First-principles data

MgY2 (Pnma, orthorhombic); r²SCAN; field gradient Vzz (Mg) 0.62 ×10²¹ V/m²; field gradient's asymmetry (Mg) 0.47; quadrupole coupling size (Mg) 2.97 MHz; highest NQR line (Mg) 0.856 MHz
Cs2Fe(SO4)2·6H2O (P21/c, monoclinic); r2SCAN+U; field gradient Vzz (Cs) -2.93 ×10²¹ V/m²; field gradient's asymmetry (Cs) 0.77; quadrupole coupling size (Cs) 0.243 MHz; highest NQR line (Cs) 0.049 MHz; field gradient Vzz (Fe) 18.0 ×10²¹ V/m²; field gradient's asymmetry (Fe) 0.32
CeGeO8Zr2 (I-42m, tetragonal); r²SCAN; field gradient Vzz (Ge) 1.92 ×10²¹ V/m²; field gradient's asymmetry (Ge) 0.00; quadrupole coupling size (Ge) 9.08 MHz; highest NQR line (Ge) 1.51 MHz
CsTl4Sb2 (Cmmm); r2SCAN+rVV10; field gradient Vzz (Cs) 5.22 ×10²¹ V/m²; field gradient's asymmetry (Cs) 0.11; quadrupole coupling size (Cs) 0.433 MHz; highest NQR line (Cs) 0.093 MHz; field gradient Vzz (Sb) 24.4 ×10²¹ V/m²; field gradient's asymmetry (Sb) 0.17
Cs2La2PaS6 (C2/m); r2SCAN+rVV10; field gradient Vzz (Cs) -11.0 ×10²¹ V/m²; field gradient's asymmetry (Cs) 0.12; quadrupole coupling size (Cs) 0.909 MHz; highest NQR line (Cs) 0.194 MHz; field gradient Vzz (La) 8.18 ×10²¹ V/m²; field gradient's asymmetry (La) 0.02
CsIrRhSb2 (I-4m2, tetragonal); r2SCAN+rVV10; field gradient Vzz (Cs) -7.76 ×10²¹ V/m²; field gradient's asymmetry (Cs) 0.00; quadrupole coupling size (Cs) 0.643 MHz; highest NQR line (Cs) 0.138 MHz; field gradient Vzz (Rh) 3.35 ×10²¹ V/m²; field gradient's asymmetry (Rh) 0.00
CrO6RhSn (P42nm, tetragonal); r2SCAN+U; field gradient Vzz (Sn) 7.24 ×10²¹ V/m²; field gradient's asymmetry (Sn) 0.09
C2ScTi (P63/mmc, hexagonal); r²SCAN; field gradient Vzz (Sc) -0.85 ×10²¹ V/m²; field gradient's asymmetry (Sc) 0.00; quadrupole coupling size (Sc) 4.53 MHz; highest NQR line (Sc) 0.971 MHz; field gradient Vzz (Ti) -3.14 ×10²¹ V/m²; field gradient's asymmetry (Ti) 0.00
CuFr4O7Si2 (P-1, triclinic); r²SCAN; field gradient Vzz (Cu) -2.57 ×10²¹ V/m²; field gradient's asymmetry (Cu) 0.54; quadrupole coupling size (Cu) 13.6 MHz; highest NQR line (Cu) 7.15 MHz; field gradient Vzz (Si) -3.72 ×10²¹ V/m²; field gradient's asymmetry (Si) 0.49
C14H12BBrN2O2 (C2/m, monoclinic); r2SCAN+rVV10; field gradient Vzz (Br) 71.9 ×10²¹ V/m²; field gradient's asymmetry (Br) 0.07; quadrupole coupling size (Br) 537 MHz; highest NQR line (Br) 269 MHz
Ac2O6U (Immm, orthorhombic); r²SCAN; field gradient Vzz (Ac) -10.6 ×10²¹ V/m²; field gradient's asymmetry (Ac) 0.48; field gradient Vzz (U) -21.1 ×10²¹ V/m²; field gradient's asymmetry (U) 0.75
HfNiZn (P-62m); r²SCAN; field gradient Vzz (Hf) -8.05 ×10²¹ V/m²; field gradient's asymmetry (Hf) 0.72; quadrupole coupling size (Hf) 656 MHz; highest NQR line (Hf) 133 MHz; field gradient Vzz (Zn) 1.16 ×10²¹ V/m²; field gradient's asymmetry (Zn) 0.77
Cl3HPu2 (C2/m, monoclinic); r2SCAN+U; field gradient Vzz (H) 0.07 ×10²¹ V/m²; field gradient's asymmetry (H) 0.77; quadrupole coupling size (H) 0.0047 MHz; highest NQR line (H) 0.0044 MHz
LaMn2Si3 (Cmcm, orthorhombic); r²SCAN; field gradient Vzz (La) -10.3 ×10²¹ V/m²; field gradient's asymmetry (La) 0.59; quadrupole coupling size (La) 51.3 MHz; highest NQR line (La) 10.6 MHz; field gradient Vzz (Mn) -4.26 ×10²¹ V/m²; field gradient's asymmetry (Mn) 0.45
SrAg2SiSe2S2 (C2); r²SCAN; field gradient Vzz (Se) 21.9 ×10²¹ V/m²; field gradient's asymmetry (Se) 0.70; field gradient Vzz (S) 9.52 ×10²¹ V/m²; field gradient's asymmetry (S) 0.67; quadrupole coupling size (S) 16.0 MHz; highest NQR line (S) 8.57 MHz
HfScSe3 (C2/m, monoclinic); r²SCAN; field gradient Vzz (Sc) 1.24 ×10²¹ V/m²; field gradient's asymmetry (Sc) 0.65; quadrupole coupling size (Sc) 6.62 MHz; highest NQR line (Sc) 1.36 MHz; field gradient Vzz (Hf) 5.91 ×10²¹ V/m²; field gradient's asymmetry (Hf) 0.37
BaMg2Zn (Cmcm, orthorhombic); r²SCAN; field gradient Vzz (Ba) 8.53 ×10²¹ V/m²; field gradient's asymmetry (Ba) 0.31; quadrupole coupling size (Ba) 48.7 MHz; highest NQR line (Ba) 24.7 MHz; field gradient Vzz (Mg) 1.02 ×10²¹ V/m²; field gradient's asymmetry (Mg) 0.41
Bi3PS3 (P21/m); r2SCAN+rVV10; field gradient Vzz (P) -1.75 ×10²¹ V/m²; field gradient's asymmetry (P) 0.47
MoPtRhRu (Pmmm, orthorhombic); r²SCAN; field gradient Vzz (Rh) 1.94 ×10²¹ V/m²
AsLaORu (P4/nmm, tetragonal); r²SCAN; field gradient Vzz (La) 3.22 ×10²¹ V/m²; field gradient's asymmetry (La) 0.00; quadrupole coupling size (La) 16.0 MHz; highest NQR line (La) 3.44 MHz; field gradient Vzz (Ru) 4.36 ×10²¹ V/m²; field gradient's asymmetry (Ru) 0.00
HfMnMo (Imma, orthorhombic); r²SCAN; field gradient Vzz (Hf) -3.78 ×10²¹ V/m²; field gradient's asymmetry (Hf) 0.10; quadrupole coupling size (Hf) 308 MHz; highest NQR line (Hf) 65.9 MHz; field gradient Vzz (Mo) 7.75 ×10²¹ V/m²; field gradient's asymmetry (Mo) 0.06
C16H12N2NiO5 (P-1, triclinic); r2SCAN+rVV10; field gradient Vzz (Ni) 4.91 ×10²¹ V/m²; field gradient's asymmetry (Ni) 0.47; quadrupole coupling size (Ni) 19.2 MHz; highest NQR line (Ni) 9.96 MHz
Ca3O6U (P21/c, monoclinic); r²SCAN; field gradient Vzz (U) 20.4 ×10²¹ V/m²; field gradient's asymmetry (U) 0.53
BaRu3Sn6 (Cmcm, orthorhombic); r²SCAN; field gradient Vzz (Ba) 4.42 ×10²¹ V/m²; field gradient's asymmetry (Ba) 0.95; quadrupole coupling size (Ba) 25.2 MHz; highest NQR line (Ba) 14.4 MHz
Cl5HgK2Li (Cmc21, orthorhombic); r2SCAN+rVV10; field gradient Vzz (Li) 0.081 ×10²¹ V/m²; field gradient's asymmetry (Li) 0.77; quadrupole coupling size (Li) 0.078 MHz; highest NQR line (Li) 0.043 MHz
Cl8CoCsFe2 (P-1, triclinic); r2SCAN+U+rVV10; field gradient Vzz (Cs) -7.09 ×10²¹ V/m²; field gradient's asymmetry (Cs) 0.76; quadrupole coupling size (Cs) 0.588 MHz; highest NQR line (Cs) 0.118 MHz; field gradient Vzz (Co) 8.35 ×10²¹ V/m²; field gradient's asymmetry (Co) 0.23
K3O8P2V (P-3m1, trigonal); r2SCAN+U; field gradient Vzz (V) 7.80 ×10²¹ V/m²; field gradient's asymmetry (V) 0.09; quadrupole coupling size (V) 9.80 MHz; highest NQR line (V) 2.10 MHz; field gradient Vzz (P) -3.16 ×10²¹ V/m²; field gradient's asymmetry (P) 0.00
NaVO2(IO3)2·H2O (P21, monoclinic); r2SCAN+rVV10; field gradient Vzz (Na) 0.31 ×10²¹ V/m²; field gradient's asymmetry (Na) 0.69; quadrupole coupling size (Na) 0.770 MHz; highest NQR line (Na) 0.414 MHz; field gradient Vzz (V) 4.63 ×10²¹ V/m²; field gradient's asymmetry (V) 0.70
CoGeNO (P4/mmm, tetragonal); r²SCAN; field gradient Vzz (Co) -14.6 ×10²¹ V/m²; field gradient's asymmetry (Co) 0.01; quadrupole coupling size (Co) 148 MHz; highest NQR line (Co) 31.7 MHz; field gradient Vzz (Ge) 9.62 ×10²¹ V/m²; field gradient's asymmetry (Ge) 0.08
HNU (R-3m, rhombohedral); r²SCAN; field gradient Vzz (N) 0.81 ×10²¹ V/m²; field gradient's asymmetry (N) 0.00; quadrupole coupling size (N) 0.399 MHz; highest NQR line (N) 0.299 MHz; field gradient Vzz (H) 0.11 ×10²¹ V/m²; field gradient's asymmetry (H) 0.00
HfSc14Ti (Amm2, orthorhombic); r²SCAN; field gradient Vzz (Hf) 11.0 ×10²¹ V/m²; field gradient's asymmetry (Hf) 0.61; quadrupole coupling size (Hf) 899 MHz; highest NQR line (Hf) 185 MHz; field gradient Vzz (Ti) 1.88 ×10²¹ V/m²; field gradient's asymmetry (Ti) 0.81
Cl2PY2 (P-3m1, trigonal); r2SCAN+rVV10; field gradient Vzz (Y) 1.00 ×10²¹ V/m²; field gradient's asymmetry (Y) 0.00; field gradient Vzz (P) 0.44 ×10²¹ V/m²; field gradient's asymmetry (P) 0.00; field gradient Vzz (Cl) -1.27 ×10²¹ V/m²; field gradient's asymmetry (Cl) 0.00